DFT (PBEsol) run on Os4AlSi3 (P4/mmm) finished: unit cell volume (Z = 1) = 102.4 Å³
DFT (PBEsol) run on zincblende AlAs finished: unit cell volume (Z = 4) = 183.4 Å³
DFT (r2SCAN) run on TiNiP (P-62m) finished: unit-cell volume = 111.4 Å³, number of atoms in the cell = 9
hybrid DFT (HSE06) run on Sr2P2O7 (C2/m) finished: unit cell volume (Z = 2) = 325.7 Å³
MACE-MPA-0 (machine-learned potential) run on Hf2ZrSnO8 (C2/m) finished: unit-cell volume (24 atoms) = 266.8 Å³, volume per atom = 11.12 Å³
hybrid DFT (HSE06) run on Hf3MoIr2 (Cmmm) finished: unit cell volume = 209.3 Å³, number of atoms in the cell = 12
DFT (r2SCAN) run on V5B4 (I4/mmm) finished: unit cell volume = 174.2 Å³, number of atoms in the cell = 18
PET-MAD-S 1.6 (machine-learned potential) run on WVSiN (Pmm2) finished: unit-cell volume = 48.61 Å³, number of atoms in the cell = 4, volume per atom = 12.15 Å³
DFT (PBE) run on L12 ZrAl3 (Pm-3m) finished: unit-cell volume = 69.14 Å³, number of formula units Z = 1
r2SCAN+U run on MgAlVO4 (P41) finished: unit-cell volume (Z = 4) = 282.2 Å³
DFT (PBEsol) run on ordered Ga0.25In0.75As (R3m) finished: cell volume (hexagonal axes, 24 atoms) = 657.0 Å³
DFT (r2SCAN) run on La8PdGe5 (I-4) finished: unit cell volume = 819.8 Å³, number of atoms in the cell = 28
DFT (r2SCAN) run on MgO (Pm-3m) finished: unit cell volume (2 atoms) = 18.05 Å³, volume per atom = 9.027 Å³
DFT (PBEsol) run on Mg2AgAu3Cd10 (Cm) finished: cell volume V (32 atoms) = 628.8 Å³
PET-MAD-S 1.6 (machine-learned potential) run on delta′-Ti2N finished: unit cell volume (Z = 4) = 150.8 Å³
rVV10 run on stannite-type Cu2CoSnS4 finished: cell volume V (Z = 2) = 319.8 Å³